First-principles data

- Na5CN2 (No. 164): r2SCAN meta-GGA net magnetic moment μ 0.0 μB/atom
- IrTeBr (No. 12): r2SCAN+D4 net magnetic moment μ 0.0 μB/atom
- KInSn2 (No. 19): r2SCAN meta-GGA net magnetic moment μ 0.0 μB/atom
- Zn2SiSe4 (No. 121): HSE06 hybrid DFT net magnetic moment μ 0.0 μB/atom
- AlNbO4 (No. 216): r2SCAN meta-GGA net magnetic moment μ 0.0 μB/atom
- RuAs2Te (No. 2): r2SCAN meta-GGA net magnetic moment μ 0.0 μB/atom
- SbB5As4O20 (No. 82): r2SCAN+rVV10 net magnetic moment μ 0.0 μB/atom
- CaCu5-type YCo5: r2SCAN meta-GGA net magnetic moment μ 1.3 μB/atom [measured: saturation moment per atom = 1.37 μB (CaCu5 type, 1.4 K)]
- Sc2Mg (No. 191): r2SCAN meta-GGA net magnetic moment μ 0.0 μB/atom
- LiCr(CN2)2 (C2/c): r2SCAN+rVV10 net magnetic moment μ 0.0 μB/atom
- CaAl6 (No. 136): DFT (PBEsol) net magnetic moment μ 0.0 μB/atom
- RbSiB (C2/m): DFT (PBEsol) net magnetic moment μ 0.0 μB/atom
- BaFe2Si2O8 (P-3): DFT (PBEsol) net magnetic moment μ 0.0 μB/atom
- CaO (No. 194): r2SCAN+rVV10 net magnetic moment μ 0.0 μB/atom
- CsTl2LaF6 (No. 164): HSE06 hybrid DFT net magnetic moment μ 0.0 μB/atom
- BaGa (No. 63): r2SCAN meta-GGA (remark: the magnetic order is undecided) net magnetic moment μ 0.3 μB/atom
- Cu2GaAlTe4 (No. 82): r2SCAN+rVV10 net magnetic moment μ 0.0 μB/atom
- BaRu2Ge2 (No. 70): DFT (PBE) net magnetic moment μ 0.0 μB/atom
- LaGaSb2 (No. 20): r2SCAN+rVV10 net magnetic moment μ 0.0 μB/atom
- Sc3CrO6 (No. 148): r2SCAN meta-GGA net magnetic moment μ 0.0 μB/atom
- CaSO4 (No. 42): r2SCAN meta-GGA net magnetic moment μ 0.0 μB/atom
- Mn(OH)3 (No. 1): r2SCAN+U+rVV10 net magnetic moment μ 0.6 μB/atom
- TiOF (No. 12): r2SCAN meta-GGA (remark: the magnetic order is undecided) net magnetic moment μ 0.0 μB/atom
- Li2CuTaS4 (No. 111): r2SCAN meta-GGA net magnetic moment μ 0.0 μB/atom